Computed values

We ran DFT-PBEsol on S in P3121 and found that its cell volume V (3 atoms) is 74.77 Å³.